Computed values

r2SCAN+rVV10 run on C2/m CuAl(11-2) on Fm-3m LaMg3(110) finished: work of separation per unit area = 2.40 J/m², shortest interfacial contact distance = 2.44 angstrom
r2SCAN+rVV10 run on TiSi2(010) [Fddd]/Ba2SnO4(001) [I4/mmm] interface (remark: this method failed a lab check: work of separation) finished: work of separation per unit area = 1.24 J/m²
r2SCAN+rVV10 run on Si3Ge(112) [P-4m2] [diamond structure (110)]/AlGaAs2(100) [P-4m2] [zincblende (110)] interface, coincidence cell 2 finished: work of separation per unit interface area = 2.37 J/m², shortest interfacial contact distance = 2.40 angstrom, interface dipole energy = 0.41 eV
r2SCAN+rVV10 run on RuO2(100) [P4_2/mnm]/Ga2Se3(010) [Cc] interface (remark: this method failed a lab check: work of separation) finished: work of separation per unit area = 0.743 J/m²
r2SCAN+rVV10 run on RuAl(110) [Pm-3m]/Tm(0001) [P6_3/mmc] interface finished: work of separation per unit area = 4.02 J/m², shortest interfacial contact distance = 2.69 angstrom, work function difference (film minus the substrate) = 1.43 eV
r2SCAN+rVV10 run on In(101) [I4/mmm]/ScPt3(111) [Pm-3m] interface finished: work of separation per unit area = 2.61 J/m², shortest interfacial contact distance = 2.75 angstrom, work function difference (film minus the substrate) = -0.948 eV
r2SCAN+rVV10 run on ZrSi2(021) [Cmcm]/Mg3BN3(10-10) [P6_3/mmc] interface (remark: this method failed a lab check: work of separation) finished: work of separation per unit area = 1.44 J/m²
r2SCAN+rVV10 run on PdCoO2(0001) [R-3m]/Al2O3(0001) [R-3c] interface (remark: this method failed a lab check: work of separation) finished: work of separation per unit area = 2.48 J/m²